Simulation summary

Q: What does r2SCAN give for Gd(SeO3)F (P-1)?
A: The me* (7° from [111]) is 4.7 m_0, the me* (25° from [1−10]) is 21 m_0 and the me* (6° from [11−1]) is 30 m_0.

Task: estimate the r2SCAN+rVV10 result for triclinic C9H6Cl4N4O2 (P-1).
Answer: me* (5° from [1−10]) 3.9 m_0, me* (8° from [110]) 5.5 m_0 and conduction-band effective mass at 4° from the normal to the (001) plane 15 m_0

Q: What does r2SCAN+rVV10 give for Sn(SH)I (C2/m)?
A: The me* at 11° from a is 0.19 m_0, the me* along b is 0.50 m_0 and the conduction-band effective mass at 11° from the normal to the (001) plane is 2.4 m_0.

Task: estimate the r2SCAN result for hexagonal CaCoOS (P6_3mc).
Answer: mn* parallel to the (001) plane 4.2 m_0 and me* along c 5.4 m_0

Task: estimate the r2SCAN result for AlMo4S8 (R3m).
Answer: mn* parallel to the (001) plane 13 m_0 and me* along c 8.0 m_0

Task: estimate the r2SCAN result for LiBaLuO3 (Cmcm).
Answer: electron mass parallel to the a-axis 0.31 m_0, me* along b 0.82 m_0 and me* along c 1.2 m_0

Q: What does r2SCAN give for trigonal BaRuPoO6 (P312)?
A: The mn* parallel to the (001) plane is 3.5 m_0.

Q: What does r2SCAN+U give for monoclinic KCe2Br6 (C2/m)?
A: The me* along b is 4.9 m_0 and the electron mass parallel to the a-axis is 13 m_0.